Sc₄ZrAl₅ [P4/mmm, No. 123]
functional: r²SCAN
imaginary part of the interband dielectric function at 0.5 eV: 39
imaginary part of the interband dielectric function at 0.75 eV: 22
imaginary part of the interband dielectric function at 1 eV: 21
imaginary part of the interband dielectric function at 1.25 eV: 24
imaginary part of the interband dielectric function at 1.5 eV: 31
imaginary part of the interband dielectric function at 2 eV: 30

LaScCu2 [R-3m]
functional: r²SCAN
imaginary part of the interband dielectric function at 3 eV: 8.8
imaginary part of the interband dielectric function at 5 eV: 6.5

La₁₂Ru₆Sn [Im3̄, No. 204]
functional: r²SCAN
imaginary part of the interband dielectric function at 3 eV: 15
imaginary part of the interband dielectric function at 5 eV: 7.0

La3Pd2Cu9 [Immm]
functional: r²SCAN
imaginary part of the interband dielectric function at 3 eV: 12
imaginary part of the interband dielectric function at 5 eV: 6.0

SrAg₃Se₃ [R3̄, No. 148]
functional: r2SCAN+rVV10
imaginary part of the interband dielectric function at 0.5 eV: 23
imaginary part of the interband dielectric function at 0.75 eV: 9.5
imaginary part of the interband dielectric function at 1 eV: 4.2
imaginary part of the interband dielectric function at 1.25 eV: 2.2
imaginary part of the interband dielectric function at 1.5 eV: 0.93
imaginary part of the interband dielectric function at 2 eV: 0.09

Y₅Ir₄Pd [P4/mmm, No. 123]
functional: r²SCAN
imaginary part of the interband dielectric function at 0.5 eV: 86
imaginary part of the interband dielectric function at 0.75 eV: 67
imaginary part of the interband dielectric function at 1 eV: 43
imaginary part of the interband dielectric function at 1.25 eV: 28
imaginary part of the interband dielectric function at 1.5 eV: 19
imaginary part of the interband dielectric function at 2 eV: 9.4

La₄AuIn₃ [P4/mmm, No. 123]
functional: r²SCAN
imaginary part of the interband dielectric function at 3 eV: 8.7
imaginary part of the interband dielectric function at 5 eV: 7.1

NiAs-type CoSb [P6₃/mmc, No. 194]
functional: r²SCAN
imaginary part of the interband dielectric function at 3 eV: 11
imaginary part of the interband dielectric function at 5 eV: 11

MgCoRu2C [P4/mmm]
functional: r²SCAN
imaginary part of the interband dielectric function at 0.5 eV: 43
imaginary part of the interband dielectric function at 0.75 eV: 47
imaginary part of the interband dielectric function at 1 eV: 39
imaginary part of the interband dielectric function at 1.25 eV: 33
imaginary part of the interband dielectric function at 1.5 eV: 25
imaginary part of the interband dielectric function at 2 eV: 20

RhPt₂Zn₃ [P4/mmm, No. 123]
functional: r²SCAN
imaginary part of the interband dielectric function at 0.5 eV: 47
imaginary part of the interband dielectric function at 0.75 eV: 39
imaginary part of the interband dielectric function at 1 eV: 30
imaginary part of the interband dielectric function at 1.25 eV: 28
imaginary part of the interband dielectric function at 1.5 eV: 26
imaginary part of the interband dielectric function at 2 eV: 19

YHf4Ir5 [P4/mmm]
functional: r²SCAN
imaginary part of the interband dielectric function at 0.5 eV: 52
imaginary part of the interband dielectric function at 0.75 eV: 39
imaginary part of the interband dielectric function at 1 eV: 47
imaginary part of the interband dielectric function at 1.25 eV: 25
imaginary part of the interband dielectric function at 1.5 eV: 16
imaginary part of the interband dielectric function at 2 eV: 9.9

Ca₂Pt₃ZnGe₄ [P4̄m2, No. 115]
functional: r²SCAN
imaginary part of the interband dielectric function at 0.5 eV: 60
imaginary part of the interband dielectric function at 0.75 eV: 45
imaginary part of the interband dielectric function at 1 eV: 24
imaginary part of the interband dielectric function at 1.25 eV: 18
imaginary part of the interband dielectric function at 1.5 eV: 17
imaginary part of the interband dielectric function at 2 eV: 12